Simulation summary

BaBi2O6 [Fddd]; r²SCAN; vibrational frequency with the highest IR intensity 426 cm^-1; highest infrared intensity among the vibrational modes 1089 km/mol; total infrared intensity 5470 km/mol; ω_LO,max 578 cm^-1
CaBiRuO6 [P-31c, No. 163]; r2SCAN and HSE06; vibrational frequency with the highest IR intensity 435 cm^-1; highest infrared intensity among the vibrational modes 4428 km/mol; total infrared intensity 8810 km/mol; ω_LO,max 667 cm^-1
cubic perovskite CsSrF3; r²SCAN; vibrational frequency with the highest IR intensity 355 cm^-1; highest infrared intensity among the vibrational modes 533 km/mol; total infrared intensity 979 km/mol; ω_LO,max 417 cm^-1
Ba2(H2PO3)2(C2O4) [C2/c, No. 15]; r2SCAN+rVV10 and r2SCAN; vibrational frequency with the highest IR intensity 2891 cm^-1; highest infrared intensity among the vibrational modes 4348 km/mol; total infrared intensity 15382 km/mol; ω_LO,max 2960 cm^-1
LiYP4O12 [C2/c]; r²SCAN; vibrational frequency with the highest IR intensity 1037 cm^-1; highest infrared intensity among the vibrational modes 2807 km/mol; total infrared intensity 13488 km/mol; ω_LO,max 1338 cm^-1
Ag2AlSbS4 [P1, No. 1]; r²SCAN; vibrational frequency with the highest IR intensity 461 cm^-1; highest infrared intensity among the vibrational modes 807 km/mol; total infrared intensity 3608 km/mol; ω_LO,max 494 cm^-1
MgBe2Se3 [Cc]; r²SCAN; vibrational frequency with the highest IR intensity 439 cm^-1; highest infrared intensity among the vibrational modes 640 km/mol; total infrared intensity 2767 km/mol; ω_LO,max 533 cm^-1
SiOF2 [Pnna, No. 52]; r2SCAN+rVV10 and r2SCAN; vibrational frequency with the highest IR intensity 1058 cm^-1; highest infrared intensity among the vibrational modes 534 km/mol; total infrared intensity 1522 km/mol; ω_LO,max 1178 cm^-1
Ba2YInSe5 [Cmc21, No. 36]; r2SCAN+rVV10 and r2SCAN; vibrational frequency with the highest IR intensity 153 cm^-1; highest infrared intensity among the vibrational modes 430 km/mol; total infrared intensity 1973 km/mol; ω_LO,max 250 cm^-1
CaPbO3 [Pnma, No. 62]; r²SCAN; vibrational frequency with the highest IR intensity 371 cm^-1; highest infrared intensity among the vibrational modes 543 km/mol; total infrared intensity 3921 km/mol; ω_LO,max 623 cm^-1